K2AuAs in Cmcm by DFT (r2SCAN) -> unit cell volume 471.7 Å³, number of atoms in the cell 16, volume per atom 29.48 Å³
cesium sodium niobium selenide CsNa2NbSe4 in I-42m by DFT (PBEsol) -> unit-cell volume (16 atoms) 516.9 Å³